Compound & Space group & Functional & Result \\
\hline
strontium gallate & No. 4 & SevenNet-0+D3(BJ) (machine-learned potential) & unit cell volume 409.8 Å³; number of atoms in the cell 28; volume per atom 14.64 Å³ \\
magnesium aluminum oxide MgAl5O8 & No. 216 & r²SCAN & cell volume 537.6 Å³; number of formula units Z 4 \\
lead selenide & No. 221 & rev-vdW-DF2 & unit cell volume (2 atoms) 53.01 Å³; volume per atom 26.50 Å³ \\
lanthanum ruthenium tin silicide La2Ru2SnSi & No. 99 & HSE12s+SOC & unit cell volume 139.1 Å³; number of formula units Z 1; volume per atom 23.19 Å³ \\
tin carbide Sn5C3 & No. 215 & PET-MAD-S 1.6 (machine-learned potential) & volume of the unit cell (8 atoms) 161.5 Å³ \\
Na3PAs2Br2 & No. 42 & PET-OMAD-S (machine-learned potential) & volume of the conventional unit cell (32 atoms) 931.5 Å³ \\
intermetallic Ba4CuAuBi2 & No. 123 & rSCAN & volume of the unit cell 290.7 Å³; number of atoms in the cell 8 \\
Na2CsBSe3 & No. 59 & r²SCAN+rVV10 & conventional cell volume 393.0 Å³; number of atoms in the cell 14 \\
CaGeN & No. 129 & optB88-vdW & unit cell volume 98.86 Å³; number of formula units Z 2 \\
scandium manganese phosphide ScMnP & No. 129 & r²SCAN & cell volume 92.46 Å³; number of atoms in the cell 6 \\
Li6AsBi & No. 38 & vdW-DF & unit cell volume 312.0 Å³; number of formula units Z 2 \\
Cr2O3 & Pbcn & r²SCAN+U & unit cell volume (20 atoms) 188.4 Å³; volume per atom 9.420 Å³ \\